Simulation summary

| Crystal | Space group | Theory | Remark | Result | experiment |
|---|---|---|---|---|---|
| sodium barium silver hydride NaBaAgH4 | P3m1 | DFT-r2SCAN | - | E_above_hull 36 meV/atom; cohesion energy 2.51 eV per atom; crystallographic density Dx 4.16 g/cc | - |
| C8H18Cl4Si2 | P-1 | r2SCAN+rVV10 | - | E_above_hull 49 meV/atom; cohesion energy 4.10 eV per atom; crystallographic density Dx 1.44 g/cc | - |
| neodymium iridium oxide Nd3IrO7 | Pm | DFT-r2SCAN | 4f levels left out | E_above_hull 10 meV/atom; crystallographic density Dx 7.90 g/cc; μ_net without 4f moments 0.00 μB per formula unit; formation energy with SOC -2.804 eV per atom | - |
| NaBaBi | P-62m | r2SCAN+rVV10 | - | E_above_hull 0.0 meV/atom; cohesion energy 2.94 eV per atom; crystallographic density Dx 5.61 g/cc; formation energy with SOC -0.956 eV per atom | - |
| SnGeS2 | P21/m | r2SCAN+rVV10 | - | E_above_hull 30 meV/atom; cohesion energy 3.80 eV per atom; crystallographic density Dx 4.63 g/cc; formation energy with SOC -0.378 eV per atom | - |
| CuAsBrCl6 | P1 | r2SCAN+U+rVV10 | - | E_above_hull 83 meV/atom; crystallographic density Dx 2.86 g/cc | - |
| EuMg2Al2N4 | Cm | DFT-r2SCAN | - | E_above_hull 10 meV/atom; cohesion energy 4.80 eV per atom; crystallographic density Dx 4.68 g/cc | - |
| barium platinum tungsten oxide BaPtWO6 | P312 | DFT-r2SCAN | - | E_above_hull 109 meV/atom; cohesion energy 5.65 eV per atom; crystallographic density Dx 7.34 g/cc; formation energy with SOC -2.023 eV per atom | - |
| C5H15NO6P2 | P-1 | r2SCAN+rVV10 | - | E_above_hull 87 meV/atom; cohesion energy 4.31 eV per atom; crystallographic density Dx 1.69 g/cc | - |
| rubidium manganese sulfide RbMnS2 | Fddd | r2SCAN+rVV10 | - | E_above_hull 61 meV/atom; cohesion energy 3.75 eV per atom; crystallographic density Dx 3.21 g/cc | - |
| Cu3Fe2(SeO3)6 | P21/c | r2SCAN+U | - | E_above_hull 0.0 meV/atom; crystallographic density Dx 4.52 g/cc | - |
| thallium lanthanum scandium selenide Tl3La2ScSe6 | C2/m | r2SCAN+rVV10 | - | E_above_hull 20 meV/atom; cohesion energy 4.56 eV per atom; crystallographic density Dx 6.58 g/cc; formation energy with SOC -1.526 eV per atom | - |
| gallium rhodium fluoride GaRhF6 | R-3 | DFT-r2SCAN | - | E_above_hull 25 meV/atom; cohesion energy 4.03 eV per atom; crystallographic density Dx 5.13 g/cc | - |
| lead telluride Pb2Te3 | C2/c | r2SCAN+rVV10 | - | E_above_hull 78 meV/atom; cohesion energy 3.06 eV per atom; crystallographic density Dx 7.78 g/cc; formation energy with SOC -0.249 eV per atom | - |
| Na2HgOCl2 | Cmcm | r2SCAN+rVV10 | - | E_above_hull 89 meV/atom; cohesion energy 2.91 eV per atom; crystallographic density Dx 3.93 g/cc; formation energy with SOC -1.494 eV per atom | - |
| holmium molybdenum boride HoMoB4 | Pbam | DFT-r2SCAN | 4f levels left out | E_above_hull 0.0 meV/atom; crystallographic density Dx 8.04 g/cc | - |
| barium vanadium nitride Ba2VN3 | Cmce | DFT-r2SCAN | - | E_above_hull 0.0 meV/atom; cohesion energy 5.15 eV per atom; crystallographic density Dx 5.52 g/cc | - |
| barium strontium cobalt oxide BaSr3Co4O12 | P1 | r2SCAN+U | - | E_above_hull 8 meV/atom; crystallographic density Dx 5.49 g/cc | - |
| strontium yttrium gallium oxide Sr6Y2Ga4O15 | C2 | DFT-r2SCAN | - | E_above_hull 0.0 meV/atom; cohesion energy 5.60 eV per atom; crystallographic density Dx 5.05 g/cc | - |
| potassium sodium plutonium bromide KNaPuBr6 | P-31c | r2SCAN+rVV10 | - | E_above_hull 20 meV/atom; cohesion energy 3.35 eV per atom; crystallographic density Dx 4.11 g/cc; formation energy with SOC -1.737 eV per atom | - |
| francium actinium sulfide FrAcS2 | R-3m | r2SCAN+rVV10 | - | E_above_hull 0.0 meV/atom; crystallographic density Dx 6.02 g/cc; formation energy with SOC -2.148 eV per atom | - |
| C19H16BrP | P21 | r2SCAN+rVV10 | - | E_above_hull 184 meV/atom; cohesion energy 5.10 eV per atom; crystallographic density Dx 1.61 g/cc | - |
| SrMgP3O2N5 | P21/c | DFT-r2SCAN | - | E_above_hull 0.0 meV/atom; cohesion energy 5.17 eV per atom; crystallographic density Dx 3.61 g/cc | - |
| calcium lanthanum silver sulfide CaLaAgS3 | Cmcm | DFT-r2SCAN | - | E_above_hull 113 meV/atom; cohesion energy 4.76 eV per atom; crystallographic density Dx 4.43 g/cc | - |
| rubidium thallium tin iodide RbTlSnI4 | I4mm | r2SCAN+rVV10 | - | E_above_hull 94 meV/atom; cohesion energy 2.63 eV per atom; crystallographic density Dx 4.64 g/cc; formation energy with SOC -0.809 eV per atom | - |
| C20H14Cl2N2 | P-1 | r2SCAN+rVV10 | - | E_above_hull 263 meV/atom; cohesion energy 5.25 eV per atom; crystallographic density Dx 1.47 g/cc | - |
| thallium copper carbonate | P21/c | r2SCAN+U | - | E_above_hull 0.0 meV/atom; crystallographic density Dx 6.21 g/cc; formation energy with SOC -1.267 eV per atom | density = 6.21 g/cm³ (single crystal) |
| KPdHCl6 | P-1 | r2SCAN+rVV10 | - | E_above_hull 50 meV/atom; cohesion energy 2.71 eV per atom; crystallographic density Dx 2.94 g/cc | - |
| Ba2B6O9(OH)4 | P21 | DFT-r2SCAN | - | E_above_hull 0.0 meV/atom; cohesion energy 5.94 eV per atom; crystallographic density Dx 3.69 g/cc | - |
| lithium triflate | P21/c | r2SCAN+rVV10 | - | E_above_hull 135 meV/atom; cohesion energy 4.40 eV per atom; crystallographic density Dx 2.24 g/cc | - |
| cesium manganese tin chloride CsMn2SnCl8 | P-3 | r2SCAN+U+rVV10 | - | E_above_hull 133 meV/atom; crystallographic density Dx 3.21 g/cc; formation energy with SOC -1.503 eV per atom | - |
| La3Ta2N5S2 | I4/mmm | DFT-r2SCAN | - | E_above_hull 0.0 meV/atom; cohesion energy 6.68 eV per atom; crystallographic density Dx 7.77 g/cc; formation energy with SOC -1.880 eV per atom | - |